Simulation summary

formula  space group  theory  result
thorium gallium silicide (ThGaSi)  P-6m2  r2SCAN  net magnetic moment per formula unit 0.00 μB
Ca-La-Pt compound CaLaPt  P4/mmm  r2SCAN  total spin moment 0.00 μB/formula unit